r²SCAN+U predicts that La$_{3}$Ti$_{4}$O$_{12}$ (lanthanum titanium oxide) (space group Amm2, No. 38) has an E above hull of 35 meV/atom, an electronic DOS g(E$_{F}$) of 0.17 per eV per atom, a γ$_{bare}$ of 7.8 mJ/(mol K²) and a theoretical density of 5.62 g/cm³. r²SCAN, quasi-harmonic to first order, at constant pressure, with the electrons' part, if any gives antiperovskite Y$_{3}$TlC a r2SCAN-calculated heat capacity Cp at 300 K of 115.5 J/(mol K). r2SCAN gives Y$_{2}$TaPt$_{4}$Ga$_{3}$ intermetallic (space group P$\bar{4}$m2, No. 115) an E above hull of 81 meV/atom, a cohesive energy of 5.70 eV atom⁻¹, an electronic DOS g(E$_{F}$) of 0.68 per eV per atom, a γ$_{bare}$ of 16.0 mJ/(mol K²), a theoretical density of 12.01 g/cm³ and a heat of formation with spin-orbit effects included of -0.952 eV atom⁻¹. r2SCAN predicts that MnRh$_{3}$Al$_{2}$ intermetallic (space group P$\bar{3}$m1, No. 164) has an E above hull of 0.0 meV/atom, a cohesive energy of 5.43 eV atom⁻¹, an electronic DOS g(E$_{F}$) of 0.21 per eV per atom, a γ$_{bare}$ of 3.00 mJ/(mol K²) and a theoretical density of 8.58 g/cm³. r2SCAN predicts that stoichiometric Cu$_{9}$Ga$_{4}$ has a (V$_{compound}$ − V$_{elements}$)/V$_{elements}$ of -9.95 %, a heat of formation of -147 kJ/mol and an energy above the convex hull of competing phases of -103 kJ/mol. r2SCAN gives Sc$_{3}$CoC$_{4}$ (scandium cobalt carbide) (space group Immm, No. 71) an E above hull of 0.0 meV/atom, a cohesive energy of 6.44 eV atom⁻¹, an electronic DOS g(E$_{F}$) of 0.26 per eV per atom, a γ$_{bare}$ of 4.80 mJ/(mol K²) and a theoretical density of 4.54 g/cm³. In experiments on it, the Sommerfeld coefficient is 5.704 mJ/(mol K²) (specific heat). PBEsol+DMFT gives W$_{2}$TiSiC$_{4}$ (space group P3m1, No. 156) a Sommerfeld coefficient of 11.344 mJ/(mol K²). PBEsol+DMFT gives the (0001) surface of V$_{2}$Ru intermetallic (space group P$\bar{3}$m1, No. 164) (13.3 Å film) a Sommerfeld coefficient of 7.104 mJ/(mol K²). r2SCAN predicts that TiNb4Mn5 (space group P4/mmm) has a cohesive energy of 4.66 eV atom⁻¹, an electronic DOS g(E$_{F}$) of 0.35 per eV per atom, a γ$_{bare}$ of 8.3 mJ/(mol K²) and a theoretical density of 8.25 g/cm³. PBEsol+DMFT gives Ti$_{2}$VSi$_{2}$ (titanium vanadium silicide) (space group P4/mbm, No. 127) a Sommerfeld coefficient of 7.530 mJ/(mol K²). r2SCAN gives SrNi$_{4}$Cu$_{8}$ intermetallic (space group I4/mmm, No. 139) an E above hull of 53 meV/atom, a cohesive energy of 3.95 eV atom⁻¹, an electronic DOS g(E$_{F}$) of 0.52 per eV per atom, a γ$_{bare}$ of 16.0 mJ/(mol K²) and a theoretical density of 8.23 g/cm³. r2SCAN gives TaIrGa intermetallic (space group P$\bar{6}$2m, No. 189) an E above hull of 0.0 meV/atom, a cohesive energy of 6.59 eV atom⁻¹, an electronic DOS g(E$_{F}$) of 0.35 per eV per atom, a γ$_{bare}$ of 2.46 mJ/(mol K²), a theoretical density of 15.91 g/cm³ and a heat of formation with spin-orbit effects included of -0.614 eV atom⁻¹.